r2SCAN+U predicts that orthorhombic MnVF$_{4}$ (Cmmm, orthorhombic) (evaluated at temperature T = 300 K) has a cubic anharmonic force as a percentage of the harmonic force at classical thermal displacements of 22, a four-phonon scattering as a percentage of all scattering of heat-carrying phonons of 14 and a percentage of κ$_{lat}$ carried by phonon coherences of 3.

r2SCAN+rVV10 predicts that hexagonal AlSe (P6$_{3}$/mmc, hexagonal) (evaluated at temperature T = 300 K) has a cubic anharmonic force as a percentage of the harmonic force at classical thermal displacements of 17, a four-phonon scattering as a percentage of all scattering of heat-carrying phonons of 12 and a percentage of κ$_{lat}$ carried by phonon coherences of 0.00.

r2SCAN+U predicts that monoclinic FeRuO$_{4}$ (P2$_{1}$/c, monoclinic) (evaluated at temperature T = 300 K) has a cubic anharmonic force as a percentage of the harmonic force at classical thermal displacements of 15, a four-phonon scattering as a percentage of all scattering of heat-carrying phonons of 4 and a percentage of κ$_{lat}$ carried by phonon coherences of 2.

DFT-r2SCAN gives tetragonal CdP$_{2}$ (I4$_{1}$22, tetragonal) (evaluated at temperature T = 600 K) a cubic anharmonic force as a percentage of the harmonic force at classical thermal displacements of 22, a four-phonon scattering as a percentage of all scattering of heat-carrying phonons of 16 and a percentage of κ$_{lat}$ carried by phonon coherences of 5.

DFT-r2SCAN gives Ca2RuSbO6 (P21/c) (at 300 K) a cubic anharmonic force as a percentage of the harmonic force at classical thermal displacements of 17, a four-phonon scattering as a percentage of all scattering of heat-carrying phonons of 10 and a percentage of κ$_{lat}$ carried by phonon coherences of 8.

DFT-r2SCAN predicts that tetragonal ordered Mg$_{0.4}$Cd$_{0.2}$Zn$_{0.4}$S (I$\bar{4}$m2, tetragonal) (evaluated at temperature T = 600 K) has a cubic anharmonic force as a percentage of the harmonic force at classical thermal displacements of 30, a four-phonon scattering as a percentage of all scattering of heat-carrying phonons of 21 and a percentage of κ$_{lat}$ carried by phonon coherences of 5.

DFT-r2SCAN predicts that orthorhombic LaAuO$_{2}$ (Immm, orthorhombic) (evaluated at temperature T = 600 K) has a cubic anharmonic force as a percentage of the harmonic force at classical thermal displacements of 26, a four-phonon scattering as a percentage of all scattering of heat-carrying phonons of 16 and a percentage of κ$_{lat}$ carried by phonon coherences of 6.

DFT-r2SCAN gives tetragonal Sr$_{2}$GeO$_{4}$ (I4/mmm, tetragonal) (evaluated at temperature T = 300 K) a cubic anharmonic force as a percentage of the harmonic force at classical thermal displacements of 14, a four-phonon scattering as a percentage of all scattering of heat-carrying phonons of 5 and a percentage of κ$_{lat}$ carried by phonon coherences of 3.